[HSE06] BiO2 (Pnna, #52): calculated electronic band gap = 2.2 eV; vs experiment: BiO2 (monoclinic, C2/c): optical gap 2.0 eV (powder, UV-Vis diffuse reflectance)